Computed values

C15 YIr2 [Fd-3m] | PET-OMAD-S (machine-learned potential) | unit cell volume: 420.3 Å³ | number of formula units Z: 8
orthorhombic CoMoSi [Pnma, #62] | r2SCAN | unit cell volume: 148.5 Å³ | number of formula units Z: 4
trigonal RhNaS2 [P-3m1, #164] | PET-OMat-S (machine-learned potential) | volume of the unit cell: 72.81 Å³ | number of atoms in the cell: 4 | volume per atom: 18.20 Å³
orthorhombic RuCr3Nb2Mn2 [Pmmm, #47] | PBEsol (remark: doubtful) | volume of the unit cell (Z = 1): 106.2 Å³
trigonal V2GaInO6 [P-3m1, #164] | r2SCAN+U | unit cell volume: 454.0 Å³ | number of formula units Z: 4 | volume per atom: 11.35 Å³
In3Au6Bi2Sb [P1] | PBEsol | unit cell volume: 264.6 Å³ | number of formula units Z: 1
C13H14F3NO3 [P21] | r2SCAN+rVV10 | unit-cell volume: 633.8 Å³ | number of formula units Z: 2
PbAl2HfSe6 [R-3] | MACE-MPA-0+D3(BJ) (machine-learned potential) | unit cell volume (hexagonal axes): 786.8 Å³ | number of formula units Z: 3
monoclinic Ca2SrRa3Se3Te3 [Cm, #8] | PET-MAD-S 1.6 (machine-learned potential) | unit cell volume (Z = 2): 887.8 Å³
Hf2SeS3 [Cm] | PET-MAD-S 1.6+D3(BJ) (machine-learned potential) | conventional cell volume: 277.1 Å³ | number of formula units Z: 2
monoclinic SnZnCs2Te2Se2 [C2, #5] | r2SCAN+D3(BJ)+SOC | unit cell volume (Z = 2): 561.1 Å³
cubic Pt3LaB [Pm-3m, #221] | HSE06 | unit-cell volume (Z = 1): 85.01 Å³